CuMg4O5 [#87] by r²SCAN+U -> unit cell volume (Z = 2) 186.2 Å³, volume per atom 9.310 Å³
In11S16 [P-4m2] by r²SCAN -> unit cell volume 648.8 Å³, number of formula units Z 1
Fe2PdPt [#123] by r²SCAN -> unit cell volume 55.20 Å³, number of formula units Z 1, volume per atom 13.80 Å³
GePbS4 [#82] by PBEsol -> unit cell volume (12 atoms) 313.8 Å³, volume per atom 26.15 Å³